{"formula": "alpha-AgGaO2", "sg": "R-3m", "xc": "r2SCAN meta-GGA", "cell volume V (hexagonal axes) [Å³]": 144.4, "number of atoms in the cell": 12, "volume per atom [Å³]": 12.03}
{"formula": "hexagonal Zr₃Ru₃As₂Te", "sg": "P-62m", "xc": "r2SCAN meta-GGA", "cell volume V [Å³]": 155.2, "number of formula units Z": 1}
{"formula": "trigonal CuFeF₆", "sg": "P-31c", "xc": "r²SCAN+U", "cell volume V [Å³]": 181.3, "number of atoms in the cell": 16}
{"formula": "hexagonal PtIn", "sg": "P6₃/mmc", "xc": "DFT-LDA", "cell volume V (4 atoms) [Å³]": 77.12}
{"formula": "L21 TiCu₂Al", "xc": "EAM (force field)", "cell volume V (16 atoms) [Å³]": 232.1}
{"formula": "orthorhombic PdSn₄", "sg": "Ccce", "xc": "GGA-PBEsol", "cell volume V [Å³]": 471.0, "number of formula units Z": 4}
{"formula": "FeSi2", "sg": "Fm-3m", "xc": "GGA-PBEsol", "cell volume V (Z = 4) [Å³]": 152.2}
{"formula": "CuInAu2Sn2", "sg": "R3m", "xc": "HSE06 hybrid DFT", "cell volume V (hexagonal axes) [Å³]": 401.5, "number of atoms in the cell": 18, "volume per atom [Å³]": 22.31}
{"formula": "tetragonal IrPt₃", "sg": "P4/mmm", "xc": "MACE-MPA-0 (machine-learned potential)", "cell volume V [Å³]": 61.29, "number of atoms in the cell": 4}
{"formula": "tetragonal KTlPb₂Te₄", "sg": "I-42m", "xc": "r2SCAN meta-GGA", "cell volume V [Å³]": 548.2, "number of atoms in the cell": 16, "volume per atom [Å³]": 34.26}
{"formula": "rhombohedral CdAl₄P₄Te", "sg": "R3m", "xc": "MACE-MPA-0 (machine-learned potential)", "cell volume V (hexagonal axes, 30 atoms) [Å³]": 690.7}
{"formula": "orthorhombic Na₂MnCl₄", "sg": "Pbam", "xc": "r²SCAN+U+rVV10", "cell volume V (Z = 2) [Å³]": 309.3, "volume per atom [Å³]": 22.09}